Within HSE06 + SOC, free holes in LuTlS2 [R-3m, No. 166] is found to have a thermoelectric power (TEP) at 900 K with doping of 1e+18 per cubic centimetre of 523 μV K⁻¹, a thermoelectric power (TEP) at 900 K with doping of 1e+19 per cubic centimetre of 327 μV K⁻¹ and a thermoelectric power (TEP) at 900 K with doping of 1e+20 per cubic centimetre of 149 μV K⁻¹.

Within HSE06, C7H8KNO3 [P21/c, No. 14] is found to have a computed bandgap of 4.19 eV.

V6SiC4 [Cmcm, No. 63] was studied in r²SCAN, where its mean Bader atomic volume of vanadium equals 8.6 Å3, its mean Bader atomic volume of silicon equals 17.6 Å3 and its mean Bader atomic volume of carbon equals 10.6 Å3.

SnZn4Pt15 [P4/mmm, No. 123] was studied in r²SCAN, where its formation energy per atom equals -0.37 eV/atom.

Within HSE06 + SOC, B20 RhGe [P213] is found to have an intrinsic Seebeck coefficient at 300 K of 16 μV K⁻¹, an intrinsic Seebeck coefficient at 600 K of 31 μV K⁻¹ and an intrinsic Seebeck coefficient at 900 K of 32 μV K⁻¹.

Within r²SCAN, Pd2ScSi2 [I4/mmm, No. 139] is found to have a principal component of the electric field gradient at the scandium site of 0.60 ×10²¹ V/m², a η of the EFG at Sc of 0.00, a Sc quadrupolar coupling magnitude of 3.20 MHz, a max. NQR freq. (Sc) of 0.686 MHz, a principal component of the electric field gradient at the palladium site of 1.62 ×10²¹ V/m² and a η of the EFG at Pd of 0.00.

AgNi2Cr [P4/mmm, No. 123] (at 10 GPa) was studied in r²SCAN, where its (V − V0)/V0 equals -4.605 %.

C10H18O4Pb [P-1, No. 2] was studied in r2SCAN shifted to the HSE06 gap + SOC, where its refractive index in the long-wavelength limit equals 1.66, its high-frequency dielectric constant ε∞ equals 2.77, its index of refraction at 589 nm equals 1.69, its birefringence in the long-wavelength limit equals 0.040, its birefringence value (Δn) at λ = 589 nm equals 0.043 and its Abbe's number equals 42.

Within r²SCAN, AgVZr2 [P4/mmm, No. 123] is found to have a magnetic moment per atom of 0.00 μ_B/atom.

Cr7Mo [I4/mmm, No. 139] (-2% biaxial strain in the (001) plane) was studied in r²SCAN (remark: without LO-TO splitting), where its ω_max(Γ) equals 350 cm^-1.

Al2Ca3N4 [C2/m, No. 12] was studied in r²SCAN, where its m*_DOS (electrons) equals 0.41 m_e, its conduction-band effective DOS at 300 K equals 6.6e+18 per cm³, its energy distance from the lowest conduction band to the next equals 1.94 eV, its hole effective mass equals 1.3 m_e, its hole DOS mass mdh equals 3.6 m_e and its Nv at 300 K equals 1.7e+20 per cm³.

Within r²SCAN, Mg6Ir5In [Cmmm] is found to have a nearest-neighbour Mg–Ir distance of 2.61 angstrom and a nearest-neighbour Mg–In distance of 2.80 angstrom.

Within r²SCAN, PtTa3N [Cmcm, No. 63] is found to have a density of states at the Fermi energy of 0.55 per eV per atom.

V5Sr3O12 [Ia-3d, No. 230] was studied in r2SCAN+U, where its shear modulus equals 58 GPa and its Young's modulus of elasticity equals 150 GPa.

Within HSE06, hafnium replacing nickel (Hf_Ni) in ilmenite TiNiO3 [R-3, No. 148] (1 in 8) (remark: not the ground state) is found to have a computed max. energy gap near EF of 3.159 eV, a computed energy gap between occupied and unoccupied states of 0.000 eV, a total magnetization of the cell of 12 μ_B and a largest local spin magnetic moment μ_spin of 1.706 μ_B.

Ba2VO4 [I4/mmm] was studied in r2SCAN+U, where its shear modulus equals 50.8 GPa, its Young's modulus of elasticity equals 130 GPa, its Poisson's ratio (μ) equals 0.28, its mass per unit volume equals 6.09 g/cm^3, its bulk modulus (K) equals 101 GPa and its universal elastic anisotropy index equals 0.61.